According to r²SCAN, ordered ScSe₀.₇₅S₀.₂₅ in Cmmm has a superconducting gap variation across the Fermi surface (r2SCAN, SOC-corrected where applicable) of 76 %, a clean-limit London penetration depth (r2SCAN, with any spin-orbit correction) of 69 nm, a coherence length ξ of the defect-free superconductor from r2SCAN, with any correction for spin-orbit interaction of 205 nm, a product λ⟨ω²⟩ of EPC constant and mean square phonon frequency in r2SCAN, with any SOC correction of 191 meV², a r2SCAN logarithmically averaged phonon energy ħω_log, with the spin-orbit coupling correction if any of 15.3 meV and a depairing current density J_d of the defect-free crystal of 10.4 MA/cm². At the r²SCAN level, ScTi4N5 in Immm shows a superconducting gap variation across the Fermi surface (r2SCAN, SOC-corrected where applicable) of 52 %, a clean-limit London penetration depth (r2SCAN, with any spin-orbit correction) of 42 nm, a coherence length ξ of the defect-free superconductor from r2SCAN, with any correction for spin-orbit interaction of 59 nm, a product λ⟨ω²⟩ of EPC constant and mean square phonon frequency in r2SCAN, with any SOC correction of 1154 meV² and a r2SCAN logarithmically averaged phonon energy ħω_log, with the spin-orbit coupling correction if any of 32.6 meV. At the r²SCAN level, PdAsSe in P2₁3 shows a superconducting gap variation across the Fermi surface (r2SCAN, SOC-corrected where applicable) of 33 %, a clean-limit London penetration depth (r2SCAN, with any spin-orbit correction) of 68 nm, a coherence length ξ of the defect-free superconductor from r2SCAN, with any correction for spin-orbit interaction of 247 nm, a twice the first moment of the Eliashberg function α²F(ω) of 182 meV² and a r2SCAN logarithmically averaged phonon energy ħω_log, with the spin-orbit coupling correction if any of 16.1 meV.